Calculated properties

With HSE, we obtain for gamma-phosphorus(V) nitride (at 16 GPa) a computed smallest valence-to-conduction band gap at the same k-point of 4.673 eV.
Calculations on rhombohedral I8Na3SrTl3 in No. 166 with r2SCAN+rVV10 yield a Sr-site Vzz of 0.67 ×10²¹ V/m², a quadrupole asymmetry parameter for strontium of 0.00, a Sr quadrupolar coupling constant CQ (absolute value) of 4.94 MHz and a highest ν_NQR(Sr) of 0.823 MHz.
Calculations on Ag2CuPS4 in Aem2 with PET-OMat-S+D3(BJ) (machine-learned potential) yield a volume per atom of 19.4 Å³ per atom.
Calculations on monoclinic Cs3F6K2Rb in No. 12 with r²SCAN yield a distance to the convex hull of 18 meV per atom, a cohesive energy of 3.68 eV per atom and a volumetric mass density of 4.00 g/cm³.